r2SCAN gives B in an interstitial position in NdNi6Ge4 (P-6m2) (remark: 4f moments left out) a binding energy for single-B insertion of -1.41 eV, a relaxation volume of one B interstitial of 9.0 Å³ and a Δμ_tot of the cell upon incorporation of a single B atom of 0.00 μ_B.